DFT results

Meep, on r²SCAN with the gap of HSE06 predicts that n = 2 Ruddlesden–Popper Sr$_3$Ti$_2$O$_7$ has an extinction ratio of the wire-grid polariser at a wavelength of 193 nm of 29.9 dB and a transmission of the wire grid at 193 nm of 30 %.
Meep, on r²SCAN with the gap of HSE06 gives Si$_7$Se$_{12}$S$_2$ (space group I$\bar{4}$2d) an extinction ratio of the wire-grid polariser at a wavelength of 193 nm of 38.3 dB and a transmission of the wire grid at 193 nm of 21 %.
Meep, on r²SCAN with the gap of HSE06 gives double perovskite Ca$_2$AlNbO$_6$ an extinction ratio of the wire-grid polariser at a wavelength of 193 nm of 29.6 dB and a transmission of the wire grid at 193 nm of 27 %.